Formula & Space group & Method & Result \\
\hline
GeSn$_2$Te$_3$ & P$\bar{3}$m1 & PET-MAD-S 1.6 (machine-learned potential) & cell volume 183.0 Å³; number of atoms in the cell 6; volume per atom 30.50 Å³ \\
thorium zirconium beryllium silicide ThZrBe$_2$Si$_2$ & P$\bar{3}$m1 & DFT (r2SCAN) & conventional cell volume (6 atoms) 100.4 Å³; volume per atom 16.74 Å³ \\
molybdenum indium carbide Mo$_2$InC & R3m & DFT (PBEsol) & conventional cell volume (hexagonal axes, Z = 3) 171.2 Å³ \\
I$_3$PPbZn$_2$ & Amm2 & r2SCAN+rVV10 & unit cell volume (14 atoms) 476.0 Å³; volume per atom 34.00 Å³ \\
Cd$_2$S$_2$SeZn & Cm & Stillinger-Weber (force field) & conventional cell volume (12 atoms) 288.3 Å³ \\
CuGe$_2$Ni$_3$Si$_2$Sr$_4$ & Fmm2 & DFT (PBEsol) & unit cell volume (Z = 4) 1085 Å³; volume per atom 22.61 Å³ \\
CHfNV & P4/mmm & MACE-MPA-0 (machine-learned potential) & cell volume V 43.08 Å³; number of formula units Z 1 \\
potassium silver titanium telluride KAg$_3$TiTe$_4$ & P$\bar{4}$3m & r2SCAN+rVV10 & volume of the conventional unit cell (Z = 1) 302.9 Å³ \\